Crystal & Symmetry & System & Method & Remark & E$_{surf}$ [J/m2] \\
\hline
Pr$_2$AlGe$_6$ (001) & C2/m & terminated by 4 Ge over Al & r²SCAN & - & 0.95 \\
spinel ZnIn2O4 & Fd-3m & (100) surface & r²SCAN & - & 1.15 \\
Ba$_{14}$CoHf$_{12}$TaO$_{42}$ (0001) & P3m1 & no spin & r2SCAN+rVV10 & - & 2.41 \\
TiWP$_2$ (10-10) & P-3m1 & 11.0 Å film & HSEsol & doubtful: it includes the strain energy of another functional's geometry & 1.99 \\
LaYBi$_2$ (11-20) & R-3m & 6.8 Å film & PET-OMat-S (machine-learned potential) & - & 0.88 \\
Si$_3$As$_4$ (111) & P-43m & - & r2SCAN+rVV10 & may be polar & 0.96 \\
Mg2Cd2Te3Se & C2 & (30-1) surface & r2SCAN+rVV10 & - & 0.45 \\
HfAu (100) & P4/nmm & terminated by HfAu over HfAu & r²SCAN & - & 2.07 \\